Computed values

| Compound | Space group | Theory | Result |
|---|---|---|---|
| CaTe (calcium monotelluride) | #194 | r2SCAN+rVV10 | hole mass (in the ab plane) 0.45 m_e; hole mass (along c) 0.71 m_e |
| actinium iron indium oxide Ac2FeInO6 | #12 | r2SCAN+U | hole mass (normal to the bc plane) 0.70 m_e; hole mass (along c) 1.3 m_e; hole mass (along b) 1.3 m_e |
| NaLi2MnO4 | Pmn21 | r2SCAN+U | hole mass (along c) 4.7 m_e; hole mass (along b) 8.4 m_e; hole mass (along a) 13 m_e |
| barium ruthenium vanadium oxide BaRuV2O8 | #147 | r²SCAN | hole mass (in the ab plane) 9.1 m_e |